With r²SCAN, we obtain for chalcopyrite copper aluminum disulfide a band edge's slope at 300 K (valence edge at a fixed lattice) of 0.05 meV/K, a band edge's zero point shift (valence edge at a fixed lattice) of 43 meV and a band edge's shift at 300 K (valence edge at a fixed lattice) of 46 meV.
With r²SCAN, we obtain for MgWO4 (P2/c) a band edge's slope at 300 K (conduction edge at a fixed lattice) of -0.13 meV/K, a band edge's zero point shift (conduction edge at a fixed lattice) of -254 meV and a band edge's shift at 300 K (conduction edge at a fixed lattice) of -268 meV.